crystal & space group & functional & remark & net magnetic moment per f.u. [μB] \\
\hline
cubic Co3NiRu4 & Im-3m, cubic & HSE06 hybrid DFT & another spin order may be lower & 15.76 \\
cubic Mn5Ni3O12 & Im-3, cubic & r2SCAN meta-GGA & another spin order may be lower & 1.02 \\
orthorhombic Ba2Pd2Cd & Immm, orthorhombic & r2SCAN meta-GGA & - & 0.00 \\
orthorhombic CeNiC2 & Amm2, orthorhombic & LAK & in its own antiferromagnetic order & 0.00 \\
Ba3SrTi4O10 & I4/mmm & r2SCAN meta-GGA & another spin order may be lower & 0.73 \\
α-GeSe & - & optB86b-vdW & - & 0.00 \\
Nb7O12F9 & R3 & r2SCAN+rVV10 & the magnetic order is undecided & 0.00 \\
trigonal HgMnS2 & P3m1, trigonal & WC & not the ground state & 4.99 \\